At the r²SCAN+rVV10 level, C₁₂H₁₂Eu₂O₁₆ [P-1] shows a B0 of 35 GPa.
At the DFT (r2SCAN) level, Ti₅InBi₂ [I4/mcm] shows a calculated E_gap of 0.00 eV.